Simulation summary

When La2NiPdCu [P2_1/m] is calculated with DFT (r2SCAN), the mean Bader basin volume V_Bader of La is 23.4 Å³, the mean Bader basin volume V_Bader of Ni is 18.2 Å³, the mean Bader basin volume V_Bader of Pd is 27.1 Å³ and the mean Bader basin volume V_Bader of Cu is 17.2 Å³.